Simulation summary

When cubic Mg3BeS4 in P-43m, No. 215 is calculated with LDA, the low-frequency dielectric constant is 7.1.
We ran r2SCAN on orthorhombic Sn2ZnO5 in Cmcm, No. 63 and found that its low-frequency dielectric constant is 12.9.
When trigonal Nd2O2Se in P-3m1, No. 164 is calculated with r2SCAN, the low-frequency dielectric constant is 13.7.
We ran LDA on tetragonal Rb2AsF5 in I4mm, No. 107 and found that its low-frequency dielectric constant is 6.1.